rhombohedral LiMnCrF6 [R3, #146] by DFT (r2SCAN) -> total magnetic moment 2.00 μB/formula unit
orthorhombic La3Ni3SbAs2 [Cmcm, #63] by DFT-PBE -> total magnetic moment 0.00 μB/formula unit
orthorhombic Y3Rh [Pnma, #62] by DFT (r2SCAN) -> total magnetic moment 0.53 μB/formula unit
monoclinic La2Sc3Ta4N11 [C2/m, #12] by DFT-PBE -> total magnetic moment 0.00 μB/formula unit
Ca2Hf3O8 [C2/m] by DFT (r2SCAN) -> total magnetic moment 0.00 μB/formula unit
aluminate sodalite Sr4Al6O12Se by hybrid DFT (HSE06) -> total magnetic moment 0.00 μB/formula unit
orthorhombic Ba2CoAuN2 [Pmmm, #47] by TASK -> total magnetic moment 0.00 μB/formula unit
monoclinic Sr2HgWO6 [P21/c, #14] by DFT (r2SCAN) -> total magnetic moment 0.00 μB/formula unit
PbSnO2 [P4/nmm] by r²SCAN+rVV10 -> total magnetic moment 0.00 μB/formula unit
monoclinic Tl3LaS3 [P21/m, #11] by r²SCAN+rVV10 -> total magnetic moment 0.00 μB/formula unit
PdSi3As4 [I-42m] by r²SCAN+rVV10 -> total magnetic moment 0.00 μB/formula unit
MnSnSe4 [C2/m] by PBEsol+SOC -> total magnetic moment 2.86 μB/formula unit
orthorhombic CaCdSe2 [Pnma, #62] by DFT (r2SCAN) -> total magnetic moment 0.00 μB/formula unit
HfZr4Sb4 [Cmcm] by DFT (r2SCAN) -> total magnetic moment 0.00 μB/formula unit
tetragonal U4Ir4TlIn [P4/m, #83] by DFT-PBEsol (remark: another spin order may be lower) -> total magnetic moment 2.40 μB/formula unit
orthorhombic Na2Zn3 [Immm, #71] by DFT (r2SCAN) -> total magnetic moment 0.00 μB/formula unit
hexagonal SmPd6Ge4 [P-6m2, #187] by DFT (r2SCAN) (remark: 4f moments left out) -> total magnetic moment 0.00 μB/formula unit
hexagonal TcRh3 [P63/mmc, #194] by DFT (r2SCAN) -> total magnetic moment 0.00 μB/formula unit
rhombohedral MoO3 [R-3, #148] by DFT (r2SCAN) -> total magnetic moment 0.00 μB/formula unit
Li2MgGa [Fm-3m] by DFT (r2SCAN) -> total magnetic moment 0.00 μB/formula unit
tetragonal Sc2RuFe [P4/mmm, #123] by hybrid DFT (HSE06) (remark: another spin order may be lower) -> total magnetic moment 2.20 μB/formula unit
Zr2CoSi [Amm2] by DFT (r2SCAN) -> total magnetic moment 0.00 μB/formula unit
tetragonal Ti2CO [I41/amd, #141] by DFT (r2SCAN) -> total magnetic moment 0.00 μB/formula unit
rhombohedral Sc3O3(AsO4) [R3m, #160] by hybrid DFT (HSE06) -> total magnetic moment 0.00 μB/formula unit